{"formula": "Sc₂BiSe", "sg": "C2/m", "xc": "r2SCAN+D3(BJ)+SOC", "volume of the unit cell [Å³]": 184.0, "number of atoms in the cell": 8}
{"formula": "NaH", "sg": "Fm-3m", "xc": "r2SCAN", "unit-cell volume (8 atoms) [Å³]": 110.2}
{"formula": "KAu₅", "sg": "P6/mmm", "xc": "PBE", "cell volume V (6 atoms) [Å³]": 132.4}
{"formula": "AgInSb₂", "sg": "P6̄m2", "xc": "LDA", "unit cell volume (Z = 2) [Å³]": 202.8}